First-principles data

| Compound | Symmetry | Theory | Result |
|---|---|---|---|
| InAg2Ba2 | P4/mbm, #127 | r2SCAN | volume of the conventional unit cell 326.8 Å³; number of formula units Z 2; volume per atom 32.68 Å³ |
| Ta2Eu4Na2K2O13 | C2/c, #15 | r2SCAN | volume of the conventional unit cell 1368 Å³; number of atoms in the cell 92 |